DFT results

1. Ta3B2 (P4/mbm, tetragonal): r2SCAN EPC constant λ 0.21, percentage of the electron-phonon coupling constant λ from the three lowest branches 11 %, superconducting critical temperature T_c 0.00 K, anisotropic T_c 0.00 K, phonon-enhanced Sommerfeld coefficient 3.5 mJ/(K² mol of formula units), total DOS at the Fermi level (both spins) 0.25 per eV per atom
2. NdRe4Si2 (Pnnm, orthorhombic): PBEsol EPC constant λ 0.47, percentage of the electron-phonon coupling constant λ from the three lowest branches 12 %, superconducting transition temperature neglecting 4f magnetic moments 0.77 K, anisotropic superconducting T_c neglecting 4f magnetic moments 0.89 K, McMillan superconducting critical temperature in the absence of 4f moments 0.89 K, T_c (Allen-Dynes, no 4f moments) 0.91 K
3. half-Heusler MnPtSn (F-43m): PBEsol λ_ep (minority spin) 0.32, λ_tr (minority spin) 0.34
4. D022 TiAl3 (I4/mmm): r2SCAN EPC constant λ 0.17, percentage of the electron-phonon coupling constant λ from the three lowest branches 26 %, superconducting critical temperature T_c 0.00 K, anisotropic T_c 0.00 K, phonon-enhanced Sommerfeld coefficient 4.3 mJ/(K² mol of formula units), total DOS at the Fermi level (both spins) 0.39 per eV per atom
5. La3Mg3In8 (Immm, orthorhombic): r2SCAN EPC constant λ 0.34, percentage of the electron-phonon coupling constant λ from the three lowest branches 18 %, superconducting critical temperature T_c 0.00 K, anisotropic T_c 0.00 K, phonon-enhanced Sommerfeld coefficient 15 mJ/(K² mol of formula units), total DOS at the Fermi level (both spins) 0.34 per eV per atom
6. BaNi2Si2 (Cmcm, orthorhombic): r2SCAN EPC constant λ 0.21, percentage of the electron-phonon coupling constant λ from the three lowest branches 14 %, superconducting critical temperature T_c 0.00 K, anisotropic T_c 0.00 K, phonon-enhanced Sommerfeld coefficient 4.5 mJ/(K² mol of formula units), total DOS at the Fermi level (both spins) 0.32 per eV per atom